At the DFT-LDA level, ZnSb₂S in #160 shows a volume per atom of 25.8 Å3/atom.

According to r2SCAN+rVV10, rubidium cadmium bromide in #62 has a bulk/shear modulus ratio of 2.07, a longitudinal wave speed cL of 2.79 km/s, a shear-wave speed cs of 1.51 km/s, a Debye sound velocity vD of 1.69 km/s, a θD of 160 K and an amorphous limit of the lattice thermal conductivity of 0.33 W/(m K).

According to r2SCAN meta-GGA, LaCuMg₂S₄ in #63 has an elastic shear modulus of 37.0 GPa, a Young's modulus of 96.2 GPa, a Poisson's ratio (μ) of 0.30, a theoretical density of 4.08 g/cc, a bulk modulus (K) of 79.4 GPa and a universal anisotropy index A^U of 0.32.

According to r2SCAN meta-GGA, scandium phosphide in #187 (ε_[112̄0] = -1.5%, uniaxial) has a c-axis length of 3.349 Å, a theoretical density of 3.238 g/cc, a mean nearest-neighbour (NN) spacing of 2.694 Å, a min. P–1NN distance of 2.694 Å, a longest P bond length in the first coordination shell of 2.706 Å and an average Poisson strain of 0.339 %. Experimentally, unstrained ScP (NaCl type, Fm-3m) has a density of 3.365 g/cm³ (powder, x-ray density).